monoclinic Ca2 Ga1 O6 Ru1 [P2_1/c], at 600 kelvin by r2SCAN -> lattice thermal conductivity (a) 3.6 W/(m K), lattice thermal conductivity (b) 3.5 W/(m K), lattice thermal conductivity (c) 3.9 W/(m K)
orthorhombic Ga1 In1 Mn1 O4 [Imma], at 300 kelvin by r2SCAN+U -> lattice thermal conductivity (a) 19 W/(m K), lattice thermal conductivity (b) 20 W/(m K), lattice thermal conductivity (c) 18 W/(m K)
monoclinic Cs2 O2 Se2 U1 [C2/m], at 600 kelvin by r2SCAN+rVV10 -> lattice thermal conductivity (a) 0.67 W/(m K), lattice thermal conductivity (b) 1.0 W/(m K), lattice thermal conductivity (c) 0.52 W/(m K)
AgMgP2O7 [C2], at 600 K by r2SCAN -> lattice thermal conductivity (a) 1.6 W/(m K), lattice thermal conductivity (b) 1.7 W/(m K), lattice thermal conductivity (c) 2.0 W/(m K)
monoclinic N2 O3 Ti3 [Cm], at 600 kelvin by r2SCAN -> lattice thermal conductivity (a) 4.1 W/(m K), lattice thermal conductivity (b) 5.3 W/(m K), lattice thermal conductivity (c) 5.3 W/(m K)
orthorhombic Ba3 Ge1 Mg1 N4 [Pnna], at 300 kelvin by r2SCAN -> lattice thermal conductivity (a) 1.9 W/(m K), lattice thermal conductivity (b) 3.0 W/(m K), lattice thermal conductivity (c) 1.7 W/(m K)
delafossite CuInO2, at 300 kelvin by r2SCAN -> lattice thermal conductivity 30 W/(m K), isotopically pure lattice thermal conductivity 31 W/(m K), lattice thermal conductivity in 100 nm grains 14 W/(m K), lattice thermal diffusivity 12 mm²/s, isochoric heat capacity 2.44 MJ/(m³ K), heat capacity weighted anharmonic linewidth percent of frequency 1.1
orthorhombic Ba1 Ca1 P2 Zn1 [Cmc2_1], at 300 kelvin by r2SCAN+rVV10 -> lattice thermal conductivity (a) 3.9 W/(m K), lattice thermal conductivity (b) 2.2 W/(m K), lattice thermal conductivity (c) 2.6 W/(m K)
rock-salt MnN [Fm-3m], at 300 kelvin by r2SCAN (remark: metallic, and in good metals electrons carry most of the heat; the lattice part leaves out scattering by electrons, so may be too high) -> lattice thermal conductivity 26 W/(m K), isotopically pure lattice thermal conductivity 26 W/(m K), lattice thermal conductivity in 100 nm grains 17 W/(m K), lattice thermal diffusivity 7.2 mm²/s, isochoric heat capacity 3.66 MJ/(m³ K), heat capacity weighted anharmonic linewidth percent of frequency 1.4
monoclinic Bi4Ti3O12, at 300 kelvin by r2SCAN -> lattice thermal conductivity 1.3 W/(m K), isotopically pure lattice thermal conductivity 1.3 W/(m K), lattice thermal conductivity in 100 nm grains 1.3 W/(m K), lattice thermal diffusivity 0.51 mm²/s, isochoric heat capacity 2.58 MJ/(m³ K), heat capacity weighted anharmonic linewidth percent of frequency 6.6